Within DFT-r2SCAN, Zr10In3Sb3 (P-62m) is found to have a calculated E_gap of 0.0 eV.